Formula & Space group & System & Method & Remark & Result \\
\hline
monoclinic AuSbO$_{3}$ & C2/m, monoclinic & point defect Sb$_{Au}$, in equilibrium with the phases into which the crystal would decompose & r2SCAN with HSE06 band edges & further charges may be stable; The perfect crystal gains by a distortion that a defect or a carrier set off in another calculation, so it is probably unstable at 0 K, and these numbers are for the undistorted form & formation energy in the +2 charge state with the Fermi level at the valence band maximum 3.40 eV \\
Nb2Ni2Pd & P4/mbm & - & DFT-r2SCAN & - & real dielectric function ε$_{1}$(633 nm) 11; imaginary part of the dielectric constant at a wavelength of 633 nm 22 \\
orthorhombic Y$_{2}$MoO$_{5}$ & Pnma, orthorhombic & at 300 K & r2SCAN+U & - & 50% thermal conductivity accumulation frequency 81 1/cm; 90% thermal conductivity accumulation frequency 186 1/cm \\
orthorhombic MgInGa$_{2}$ & Pmmn, orthorhombic & - & DFT-r2SCAN & - & ħω_p (intraband, unscreened) 8.49 eV; smallest principal Drude plasma energy ħω_p 7.77 eV; lowest plasmon excitation energy 12.50 eV; localised surface plasmon Q factor (−ε$_{1}$/ε$_{2}$) for 633 nm light 1.5; opaque-surface solar absorptance α$_{sol}$ 13 %; visible light transmittance of a 10 nm film 11 % \\